DFT results

| Compound | Symmetry | Case | Method | Result | lab value |
|---|---|---|---|---|---|
| CdHg2S3 | Imm2 | - | MACE-MPA-0 (machine-learned potential) | Voigt–Reuss–Hill shear modulus 15.01 GPa; polycrystalline Young's modulus (Hill) 40.88 GPa; ν (Hill average) 0.362; longitudinal wave velocity of the polycrystalline aggregate 3.322 km/s; aggregate shear-wave velocity VS 1.545 km/s; elastic Debye temperature θD 173.0 K | - |
| Y3Cu3Ga8 | No. 71 | - | r²SCAN | ε″ (interband, 3 eV) 21; ε″ (interband, 5 eV) 7.9 | - |
| CuGa3P2Se2 | Fmm2 | (112) surface | r2SCAN+rVV10 | surface energy σ 0.8 J/m2 | - |
| TiNb2WMoTc2 | No. 62 | - | r²SCAN | bulk modulus B0 241 GPa | - |
| Ta3V3Rh2 | No. 155 | - | optB88-vdW | DOS near EF (about ±0.2 eV) 0.768 states/eV per atom | - |
| monoclinic Ga2S3 | Cc | - | r²SCAN | E_form -0.8 eV/atom | formation enthalpy = -516.3 kJ/mol (298 K) |
| HfTi3Rh2 | No. 99 | - | r²SCAN | ε″ (interband, 0.5 eV) 58; ε″ (interband, 0.75 eV) 66; ε″ (interband, 1 eV) 38; ε″ (interband, 1.25 eV) 33; ε″ (interband, 1.5 eV) 28; ε″ (interband, 2 eV) 33 | - |
| CaCrO4(100) deposited on CrGeTe3(0001) | - | - | r2SCAN+rVV10 | minimum interfacial distance 3.09 angstrom; interface dipole barrier 0.31 eV | - |
| Mg14NiCoO16 | No. 123 | - | r2SCAN+U shifted to the HSE06 gap | n⊥c (λ = 589 nm) 1.75; c-axis refractive index at 589 nm 1.77 | - |
| HfNb4Mo5 | No. 123 | - | r²SCAN | calculated SOC-corrected band gap 0.00 eV | - |
| C18H18Cl2N2O2 | P-1 | -1% biaxial strain in the (010) plane | r2SCAN+D3(BJ) | harmonic average of the effective mass of holes over crystal directions 3.029 m₀; energy relative to the unstrained structure 0.117 meV per atom; mean in-plane normal stress in the tension-positive convention -0.210 GPa | - |
| Ti2IrIn | No. 123 | - | r²SCAN | average spin moment per Ti atom including induced moments 0.67 μ_B | - |
| CrAlSi | No. 43 | - | r²SCAN | L* (CIELAB colour) 71; CIELAB a* 2; b* 1; chroma in the CIE L*a*b* colour space 2 | - |
| SrZn2N2 | No. 12 | - | r2SCAN shifted to the HSE06 gap | zero-frequency electronic refractive index 2.55; optical dielectric constant 6.52; 589 nm refractive index 2.79; birefringence in the long-wavelength limit 0.060; birefringence Δn at 589 nm 0.167; direct optical absorption onset E_onset at 1 μm⁻¹ 1.69 eV | - |
| orthorhombic MgSiN2 | Pna21 | Mg migration by the vacancy mechanism, charge: 2, path: the easiest | r2SCAN on a learned potential's paths | migration energy barrier 0.58 eV | - |
| CaAuLi | No. 44 | under 4.5 GPa | r²SCAN | DOS near EF (about ±0.2 eV) 0.446 states/eV per atom | - |
| Sb6SeTe8 | No. 12 | ultrathin sheet, thickness 1 layer | HSE06+D3 | cleavage energy 0.2 J/m2 | - |
| Pb2InTe2Br | No. 71 | - | r2SCAN+rVV10 | average volume per atom 34 Å³/atom | - |
| titanium triselenide (TiSe3) | No. 11 | - | r2SCAN+rVV10 shifted to the HSE06 gap | zero-frequency electronic refractive index 3.64; optical dielectric constant 13.2; 589 nm refractive index 4.06; birefringence in the long-wavelength limit 0.808; birefringence Δn at 589 nm 1.816; direct optical absorption onset E_onset at 1 μm⁻¹ 1.14 eV | - |
| Ti2VC | No. 194 | - | vdW-DF-cx | E_form -0.4 eV/atom | - |
| SrCa2TeO6 | No. 14 | - | r²SCAN | bulk modulus B0 108 GPa | - |
| PdAl2 | Fm-3m | +3.6% biaxial strain in the (001) plane | optPBE-vdW | frequency of the lowest Γ-point optical mode (negative values denote imaginary frequencies) 209.6 cm⁻¹ | - |
| TiNBr | R-3m | +0.75% biaxial strain in the (0001) plane | r2SCAN+rVV10 | harmonic average of the effective mass of holes over crystal directions 1.220 m₀ | - |
| BaCaMgSbP | Cmc21 | 121Sb Mössbauer spectrum | r2SCAN+rVV10 | antimony isomer shift referenced to InSb 1.51 mm/s; quadrupolar coupling constant at the Sb nucleus 4.29 mm/s; Vzz at the Sb nucleus -9.79 ×10²¹ V/m²; Sb quadrupolar asymmetry parameter ηQ 0.42 | - |